{"compound": "CaCuAs", "space_group": "P63/mmc", "method": "r²SCAN+rVV10", "volume of the conventional unit cell [Å³]": 117.3, "number of formula units Z": 2}
{"compound": "orthorhombic RhZr", "space_group": "Cmcm", "method": "r²SCAN", "conventional cell volume (Z = 8) [Å³]": 289.3, "volume per atom [Å³]": 18.08}
{"compound": "tetragonal Ru2Si2Y", "space_group": "I4/mmm", "method": "r²SCAN", "volume of the unit cell [Å³]": 165.6, "number of formula units Z": 2, "volume per atom [Å³]": 16.56}
{"compound": "columbite-type O2Sn", "method": "rigid-ion Morse (force field)", "volume of the unit cell [Å³]": 142.1, "number of formula units Z": 4}
{"compound": "sulvanite Cu3NbS4", "space_group": "P-43m", "method": "HSE06+D3", "volume of the conventional unit cell (8 atoms) [Å³]": 158.5}
{"compound": "pyrite-type O2Si", "space_group": "Pa-3", "method": "PBEsol", "volume of the unit cell (12 atoms) [Å³]": 88.23}
{"compound": "monoclinic C4H6N6O3", "space_group": "C2/c", "method": "HSE06+D3", "unit cell volume (Z = 4) [Å³]": 734.4}
{"compound": "CsScCdCl6", "space_group": "P312", "method": "PBEsol", "unit cell volume (9 atoms) [Å³]": 293.2}